Computed values

compound & symmetry & case & functional & remark & result \\
\hline
amorphous As$_{0.05}$Se$_{0.51}$S$_{0.44}$ & - & - & r2SCAN+rVV10 & a learned potential made the glass & harmonic heat capacity (500 K) 0.415 J/(g K); harmonic heat capacity (600 K) 0.419 J/(g K) \\
C9H3Cl4NO2 & P212121 & - & r2SCAN+rVV10 & - & energy above hull 280 meV/atom; cohesive energy 5.02 eV/atom; density 1.87 g/cm³ \\
tetragonal Al$_2$SeS$_2$ & I4$_1$md & - & r2SCAN+rVV10 and r2SCAN & - & largest longitudinal e 0.15 C/m²; largest longitudinal d 2.7 pC/N; largest shear d 5.1 pC/N; size of hydrostatic d 1.7 pC/N; largest longitudinal g 49.5 mV m/N; largest thickness coupling k2 0.6 % \\
trigonal Ga$_6$AsN$_5$ & P31m & - & PBEsol & - & mean electron mass 0.13 m_e \\
amorphous In$_{0.3}$Si$_{0.28}$Ga$_{0.22}$Zn$_{0.2}$O$_{1.54}$ & - & - & r2SCAN with HSE06's shift & a learned potential made the glass & refractive index at 633 nm 1.835 \\
trigonal Cd$_2$ZnS$_2$Te & P3m1 & - & PET-OMat-S (machine-learned potential) & - & lowest optical phonon at the zone centre (negative if imaginary) 33.68 cm⁻¹; mean lattice thermal conductivity at 300 K 2.051 W/(m K); lattice thermal conductivity across the c axis at 300 K 2.111 W/(m K); lattice thermal conductivity along the c axis at 300 K 1.929 W/(m K); mean lattice thermal conductivity at 300 K with a single isotope of each element 2.072 W/(m K) \\
monoclinic iron zirconium sulfide (FeZr$_2$S$_4$) & Cm & - & r2SCAN & - & vibrational free energy (50 K) 42 meV/atom; vibrational free energy (100 K) 40 meV/atom; vibrational free energy (200 K) 26 meV/atom; vibrational free energy (600 K) -109 meV/atom; vibrational free energy (1000 K) -315 meV/atom \\
erbium arsenide (100) on dicesium trisulfide (110) & - & - & r2SCAN+rVV10 & - & shortest distance across 2.79 Å; interface dipole 1.37 eV \\
orthorhombic Nd$_4$N$_2$Te$_3$ & Pnma & - & r2SCAN+rVV10 & - & shear modulus 24.9 GPa; Young's modulus 65.3 GPa; Poisson ratio 0.31; density 6.69 g/cm³; hydrostatic bulk modulus 56.8 GPa; universal anisotropy index 0.45 \\
monoclinic FeSbSe & P2$_1$/c & temperature: 300 K & r2SCAN & - & lattice thermal conductivity within one 100 nm grain (a) 7.9 W/(m K); lattice thermal conductivity within one 100 nm grain (b) 8.1 W/(m K); lattice thermal conductivity within one 100 nm grain (c) 8.1 W/(m K) \\
hexagonal zinc manganese nitride (ZnMn$_3$N$_2$) & P6$_3$/mmc & - & HSE06 & - & theoretical band gap 0.00 eV \\
monoclinic intermetallic Sc$_4$Rh$_2$Pt$_3$ & C2/m & - & r2SCAN & - & unscreened plasma energy of free electrons 3.69 eV; least unscreened plasma energy over polarisations 3.48 eV; lowest plasmon 11.84 eV; plasmonic quality −ε1/ε2 at 633 nm 0.02; sunlight absorbed by an opaque piece 43 %; daylight through a 10 nm film 30 % \\